First-principles data

Formula & Space group & Functional & Result \\
\hline
C6H15F4NS & P-1 & r2SCAN+rVV10 shifted to the HSE06 gap & n(0) 1.61; ε_inf 2.59; refractive index at a wavelength of 589 nm 1.63; zero-frequency electronic birefringence Δn(0) 0.139; birefringence Δn at 589 nm 0.164; V-number 41 \\
Nb2PS10 & P21212 & hybrid DFT (HSE06) & theoretical Eg^dir 2.43 eV; theoretical band gap with SOC 2.36 eV \\
TiNiPd3 & C2/m & DFT (r2SCAN) & mean ε2 over 800–2500 nm (interband only, no Drude term) 46 \\
CoNiGeSi3 & R3m & HSE12+SOC & DOS near EF (about ±0.2 eV) 0.140 states/eV per atom \\